DFT results

| compound | space group | theory | result |
|---|---|---|---|
| HfS₆Sn₂ | R3̄, No. 148 | rVV10 | conventional cell volume (hexagonal axes, 27 atoms) 638.1 Å³; volume per atom 23.63 Å³ |
| Ag₃PdZn₄ | Pmna, No. 53 | r2SCAN | conventional cell volume (16 atoms) 245.0 Å³ |
| B₄KRh₆ | P6/mmm, No. 191 | r2SCAN | volume of the conventional unit cell 154.8 Å³; number of formula units Z 1 |
| Li4Au2InSn | R3m | PBEsol | conventional cell volume (hexagonal axes, Z = 3) 398.1 Å³ |
| MgO₂Zn | Pm, No. 6 | SevenNet-l3i5 (machine-learned potential) | volume of the conventional unit cell 148.0 Å³; number of formula units Z 3; volume per atom 12.34 Å³ |
| ordered In₀.₅GaAl₀.₅Se₃ | C2/c, No. 15 | HSE06 | conventional cell volume (40 atoms) 955.2 Å³; volume per atom 23.88 Å³ |
| Ca₂N₂Se | C2/c, No. 15 | PBEsol+D3(BJ) | volume of the unit cell (Z = 4) 340.2 Å³ |
| ordered Sr₀.₇₅Ca₀.₂₅Br₂ | I4/mmm, No. 139 | WC | unit-cell volume 750.6 Å³; number of atoms in the cell 24 |